GaCu3Te4 (space group #121)
functional: PET-OMat-S (machine-learned potential)
cell volume V: 426.7 Å³
number of atoms in the cell: 16

Cs3B12H12Br (space group #166)
functional: r²SCAN
unit-cell volume (hexagonal axes, 84 atoms): 1130 Å³

AlAg6Ni (space group #123)
functional: HSE06
unit cell volume: 130.8 Å³
number of formula units Z: 1
volume per atom: 16.34 Å³

Ba5As (space group #12)
functional: r²SCAN
volume of the unit cell (Z = 2): 661.7 Å³

Al2Ru (space group #225)
functional: HSE06
unit cell volume: 195.5 Å³
number of formula units Z: 4
volume per atom: 16.29 Å³

MoSnPb (space group Ima2)
functional: r2SCAN+SOC
volume of the conventional unit cell: 260.2 Å³
number of formula units Z: 4
volume per atom: 21.68 Å³

ZrGeTe4 (space group #36)
functional: HSEsol
volume of the conventional unit cell (Z = 4): 700.6 Å³
volume per atom: 29.19 Å³

β-Ge3N4 (space group #176)
functional: r2SCANh
unit cell volume: 171.2 Å³
number of formula units Z: 2